{"formula": "Ag2Cu3F10", "sg": "C2/m", "xc": "r²SCAN", "E above hull [meV atom⁻¹]": 51, "cohesive energy [eV per atom]": 3.33, "DOS at E_F [per eV per atom]": 0.10, "γ_bare [mJ/(mol K²)]": 3.6, "ρ [g/cm3]": 5.55}
{"formula": "Ca2PdCu3Sb4", "sg": "P-4m2, tetragonal", "xc": "r²SCAN", "E above hull [meV atom⁻¹]": 82, "cohesive energy [eV per atom]": 3.51, "DOS at E_F [per eV per atom]": 0.35, "γ_bare [mJ/(mol K²)]": 8.1, "ρ [g/cm3]": 6.58, "energy of formation including the spin-orbit interaction [eV per atom]": -0.493}
{"formula": "ScPd4Ga3", "sg": "R-3m, rhombohedral", "xc": "r²SCAN", "E above hull [meV atom⁻¹]": 55, "cohesive energy [eV per atom]": 4.35, "DOS at E_F [per eV per atom]": 0.38, "γ_bare [mJ/(mol K²)]": 7.20, "ρ [g/cm3]": 9.24}
{"formula": "Sr2YIrO6", "sg": "P21/c, monoclinic", "xc": "r²SCAN", "E above hull [meV atom⁻¹]": 0.0, "cohesive energy [eV per atom]": 5.79, "DOS at E_F [per eV per atom]": 0.32, "γ_bare [mJ/(mol K²)]": 7.5, "ρ [g/cm3]": 6.68, "energy of formation including the spin-orbit interaction [eV per atom]": -2.621}
{"formula": "Ca2CoIr2", "sg": "Immm, orthorhombic", "xc": "r²SCAN", "E above hull [meV atom⁻¹]": 5, "cohesive energy [eV per atom]": 4.99, "DOS at E_F [per eV per atom]": 0.42, "γ_bare [mJ/(mol K²)]": 4.90, "ρ [g/cm3]": 8.70, "energy of formation including the spin-orbit interaction [eV per atom]": -0.358}
{"formula": "PrCo2B2C", "sg": "I4/mmm, tetragonal", "xc": "r²SCAN", "E above hull [meV atom⁻¹]": 86, "DOS at E_F [per eV per atom]": 0.34, "γ_bare [mJ/(mol K²)]": 4.80, "ρ [g/cm3]": 7.03, "total magnetization excluding 4f moments [μB per formula unit]": 0.00}
{"formula": "Sr2YPtO6", "sg": "Fm-3m, cubic", "xc": "r²SCAN", "E above hull [meV atom⁻¹]": 33, "cohesive energy [eV per atom]": 5.49, "DOS at E_F [per eV per atom]": 0.38, "γ_bare [mJ/(mol K²)]": 8.9, "ρ [g/cm3]": 6.60, "energy of formation including the spin-orbit interaction [eV per atom]": -2.473}
{"formula": "Sr2AgGa5", "sg": "Cmcm, orthorhombic", "xc": "r²SCAN", "E above hull [meV atom⁻¹]": 56, "cohesive energy [eV per atom]": 3.02, "DOS at E_F [per eV per atom]": 0.34, "γ_bare [mJ/(mol K²)]": 6.40, "ρ [g/cm3]": 5.85}
{"formula": "Zr2GaAl2", "sg": "Fdd2", "xc": "r²SCAN", "E above hull [meV atom⁻¹]": 46, "cohesive energy [eV per atom]": 4.89, "DOS at E_F [per eV per atom]": 0.43, "γ_bare [mJ/(mol K²)]": 5.00, "ρ [g/cm3]": 5.53}
{"formula": "La6AgIn5", "sg": "Cmmm, orthorhombic", "xc": "r²SCAN", "E above hull [meV atom⁻¹]": 28, "cohesive energy [eV per atom]": 3.77, "DOS at E_F [per eV per atom]": 0.82, "γ_bare [mJ/(mol K²)]": 23.0, "ρ [g/cm3]": 6.83}
{"formula": "La2FeC2", "sg": "C2/m, monoclinic", "xc": "r²SCAN", "E above hull [meV atom⁻¹]": 64, "cohesive energy [eV per atom]": 5.72, "DOS at E_F [per eV per atom]": 0.35, "γ_bare [mJ/(mol K²)]": 4.15, "ρ [g/cm3]": 6.52}
{"formula": "YCrOTe2", "sg": "C2/m, monoclinic", "xc": "r²SCAN", "E above hull [meV atom⁻¹]": 118, "cohesive energy [eV per atom]": 4.74, "DOS at E_F [per eV per atom]": 0.23, "γ_bare [mJ/(mol K²)]": 2.70, "ρ [g/cm3]": 6.33, "energy of formation including the spin-orbit interaction [eV per atom]": -1.735}
{"formula": "CaCu4As3", "sg": "P4/mmm", "xc": "r²SCAN", "E above hull [meV atom⁻¹]": 18, "cohesive energy [eV per atom]": 3.64, "DOS at E_F [per eV per atom]": 0.26, "γ_bare [mJ/(mol K²)]": 4.96, "ρ [g/cm3]": 6.46}
{"formula": "TaAgAu", "sg": "P4/nmm, tetragonal", "xc": "r²SCAN", "E above hull [meV atom⁻¹]": 26, "cohesive energy [eV per atom]": 4.85, "DOS at E_F [per eV per atom]": 0.35, "γ_bare [mJ/(mol K²)]": 2.46, "ρ [g/cm3]": 15.42, "energy of formation including the spin-orbit interaction [eV per atom]": -0.108}
{"formula": "LaCoIr", "sg": "C2/m, monoclinic", "xc": "r²SCAN", "E above hull [meV atom⁻¹]": 109, "cohesive energy [eV per atom]": 5.68, "DOS at E_F [per eV per atom]": 0.47, "γ_bare [mJ/(mol K²)]": 3.36, "ρ [g/cm3]": 11.92, "energy of formation including the spin-orbit interaction [eV per atom]": -0.416}
{"formula": "Zr2P", "sg": "Cmmm", "xc": "r²SCAN", "E above hull [meV atom⁻¹]": 6, "cohesive energy [eV per atom]": 6.11, "DOS at E_F [per eV per atom]": 0.67, "γ_bare [mJ/(mol K²)]": 4.77, "ρ [g/cm3]": 6.21}
{"formula": "YHfN2", "sg": "R-3m, rhombohedral", "xc": "r²SCAN", "E above hull [meV atom⁻¹]": 0.0, "cohesive energy [eV per atom]": 6.99, "DOS at E_F [per eV per atom]": 0.21, "γ_bare [mJ/(mol K²)]": 2.00, "ρ [g/cm3]": 9.52, "energy of formation including the spin-orbit interaction [eV per atom]": -1.976}
{"formula": "La7SbS5", "sg": "Cmcm, orthorhombic", "xc": "r2SCAN+rVV10", "E above hull [meV atom⁻¹]": 36, "cohesive energy [eV per atom]": 5.79, "DOS at E_F [per eV per atom]": 0.60, "γ_bare [mJ/(mol K²)]": 18.3, "ρ [g/cm3]": 5.82, "energy of formation including the spin-orbit interaction [eV per atom]": -2.114}
{"formula": "LiCu3MnSe4", "sg": "P-43m, cubic", "xc": "r²SCAN", "E above hull [meV atom⁻¹]": 35, "cohesive energy [eV per atom]": 3.49, "DOS at E_F [per eV per atom]": 0.41, "γ_bare [mJ/(mol K²)]": 8.73, "ρ [g/cm3]": 5.16}
{"formula": "Fe11Si", "sg": "Cmmm", "xc": "r²SCAN", "E above hull [meV atom⁻¹]": 2, "cohesive energy [eV per atom]": 4.75, "DOS at E_F [per eV per atom]": 0.63, "γ_bare [mJ/(mol K²)]": 18.0, "ρ [g/cm3]": 7.68}
{"formula": "Sc5RuIr4", "sg": "P4/mmm, tetragonal", "xc": "r²SCAN", "E above hull [meV atom⁻¹]": 14, "cohesive energy [eV per atom]": 6.53, "DOS at E_F [per eV per atom]": 0.20, "γ_bare [mJ/(mol K²)]": 4.7, "ρ [g/cm3]": 11.04, "energy of formation including the spin-orbit interaction [eV per atom]": -1.017}
{"formula": "V2Fe", "sg": "I4/mmm", "xc": "r²SCAN", "E above hull [meV atom⁻¹]": 2, "cohesive energy [eV per atom]": 4.76, "DOS at E_F [per eV per atom]": 0.67, "γ_bare [mJ/(mol K²)]": 4.74, "ρ [g/cm3]": 6.81}
{"formula": "Zr8Co2C", "sg": "C2/m, monoclinic", "xc": "r²SCAN", "E above hull [meV atom⁻¹]": 50, "cohesive energy [eV per atom]": 5.96, "DOS at E_F [per eV per atom]": 0.93, "γ_bare [mJ/(mol K²)]": 24.2, "ρ [g/cm3]": 6.78}
{"formula": "YPt4CuAl2", "sg": "R-3m", "xc": "r²SCAN", "E above hull [meV atom⁻¹]": 92, "cohesive energy [eV per atom]": 5.69, "DOS at E_F [per eV per atom]": 0.42, "γ_bare [mJ/(mol K²)]": 8.00, "ρ [g/cm3]": 12.39, "energy of formation including the spin-orbit interaction [eV per atom]": -0.922}